First-principles data

Within HSE06 with spin–orbit coupling, hole transport in CaLiSb (Pnma) is found to have an absolute Seebeck coefficient S(T = 600 K) at doping level N = 1e+18 cm⁻³ of 443 μV K⁻¹, an absolute Seebeck coefficient S(T = 600 K) at doping level N = 1e+19 cm⁻³ of 254 μV K⁻¹ and an absolute Seebeck coefficient S(T = 600 K) at doping level N = 1e+20 cm⁻³ of 116 μV K⁻¹.